First-principles data

Within r²SCAN+rVV10, orthorhombic Lu(SH)S (space group Cmc2_1) is found to have an electron affinity of the monolayer of 3.88 eV, a layer thickness d (between outermost atomic centres) of 6.43 Å, an interlayer distance in the bulk crystal of 8.40 Å and a distance of closest approach between atoms of different layers of 2.55 Å.

rhombohedral CdLa2PbO6 (space group R3) was studied in MACE-MPA-0 (machine-learned potential), where its formation energy from the elements equals -2.34 eV atom⁻¹.

rhombohedral Nb7Pt (space group R-3m) was studied in r2SCAN, where its bulk modulus B0 equals 194 GPa.

amorphous Si19In14As7Se60 was studied in r²SCAN+rVV10 (remark: a learned potential made the glass), where its dielectric constant (electronic part) equals 5.97 and its ε_static equals 10.3.

triclinic C14H32N6 (space group P-1) was studied in r²SCAN+rVV10, where its C45 equals 1.2 GPa, its C46 equals 0.1 GPa and its C56 equals 3.4 GPa.

I4/mmm In(001) on P-1 HfZrO4(001) [baddeleyite (001)] was studied in r²SCAN+rVV10, where its shortest nearest-neighbor distance across the interface equals 2.32 Å and its interfacial dipole shift equals -0.209 eV.

rhombohedral Y2SeF4 (space group R-3m) was studied in r2SCAN, where its average partial charge on yttrium by Bader partitioning equals 2.31 e, its average partial charge on selenium by Bader partitioning equals -1.32 e and its average partial charge on fluorine by Bader partitioning equals -0.82 e.

tetragonal NbNi2 (space group I4/mmm) was studied in HSEsol, where its DOS within ~0.2 eV of EF equals 0.349 states/eV per atom and its mean magnitude of the group velocity on the Fermi surface equals 5.411 10⁵ m/s.

monoclinic LiGaBr3 (space group P2_1/m) was studied in r²SCAN+rVV10, where its vibrational free energy F_vib at T = 50 K equals 24 meV per atom, its vibrational free energy F_vib at T = 100 K equals 17 meV per atom, its vibrational free energy F_vib at T = 200 K equals -9 meV per atom, its vibrational free energy F_vib at T = 298 K equals -46 meV per atom, its vibrational free energy F_vib at T = 600 K equals -203 meV per atom and its vibrational free energy F_vib at T = 1000 K equals -472 meV per atom.

Within r²SCAN+rVV10, triclinic GaAtBr (space group P1) is found to have a ⟨V_Bader⟩(Ga) of 18.6 Å^3, a ⟨V_Bader⟩(At) of 53.9 Å^3 and a ⟨V_Bader⟩(Br) of 42.2 Å^3.

hexagonal SrZnOTe (space group P6_3mc) was studied in r²SCAN+D3(BJ)-ATM, where its softest optical mode frequency at q = 0 (negative if unstable) equals 44.85 cm^-1, its mean electronic dielectric constant ε∞ equals 5.472, its static refractive index n(0) averaged over directions equals 2.339 and its refractive index difference ne − no equals -0.305.

LaAgZn2 (space group F-43m) was studied in MACE-MPA-0 (machine-learned potential), where its longitudinal sound speed in the polycrystalline material equals 3.045 km s⁻¹, its speed of sound (shear waves, polycrystal) equals 0.849 km s⁻¹ and its elastic Debye temperature θD equals 103.3 K.

Within r2SCAN, monoclinic Sr2GeO2Te2 (space group C2/m) is found to have a cell volume per atom of 23.3 Å3/atom.

Within HSE06+D3(BJ), monoclinic TiV2SnS8 (space group P2/m) is found to have a DOS within ~0.4 eV of EF of 0.189 states/eV per atom, a spin polarization near the Fermi level of 57.99 % and a largest local magnetic moment (spin contribution) of 1.397 μB.

A Mn substitutional on Co (site 3 of 6) in monoclinic Co6NiCu5 (space group Pm) (on 1 of 12 sublattice sites) was studied in r2SCAN, where its cell parameter a equals 4.379 Å, its lattice parameter b equals 4.107 Å, its c lattice constant equals 7.512 Å, its mean distance between the dopant and its 12 nearest neighbours equals 2.545 Å and its change in cell volume per atom equals 1.274 %.

Cu2NiCr3Se8 (space group R-3m) was studied in r2SCAN, where its net magnetic moment μ equals 0.00 μB per atom.

cubic Rb2TeI6 (space group Fm-3m) (in the Cs2TeI6 lattice) was studied in r2SCAN, where its mean electronic dielectric constant ε∞ equals 4.642, its static refractive index n(0) averaged over directions equals 2.155 and its refractive index difference ne − no equals 0.000.

orthorhombic PmCu2BS4 (space group Ama2) was studied in r2SCAN, where its κL along the highest-κ direction at 300 K (r2SCAN, BTE) equals 0.98 W/(m·K).

tetragonal LaNi2Ga2 (space group I4/mmm) was studied in r2SCAN (remark: elastically unstable), where its C11 equals 148 GPa, its C12 equals 68.0 GPa, its C13 equals 91.0 GPa, its C33 equals 145 GPa, its C44 equals 45.2 GPa and its C66 equals -7.2 GPa.

The (010) surface plane of triclinic C10H12CdN4O4 (space group P-1) (H-terminated, with C, 2 H and C beneath, from the bulk band edges) was studied in r²SCAN+rVV10, where its conduction band minimum below the vacuum level equals 1.64 eV.

Within r2SCAN, CaAgP3O9 (space group P-1) is found to have a cell volume per atom of 12.7 Å3/atom.

Within HSE06, K3PO4·7H2O (space group P21) is found to have a calculated band-gap energy of 6.30 eV.

Within r2SCAN, BaCu2(PO4)2 (space group P-1) is found to have an E above hull of 18 meV per atom, a cohesive energy Ec of 5.19 eV atom⁻¹ and a density of 4.16 g/cm^3.

tetragonal BiGaO2S (space group P4mm) was studied in PBEsol (remark: without LO-TO splitting), where its ω_max(Γ) equals 509 cm^-1.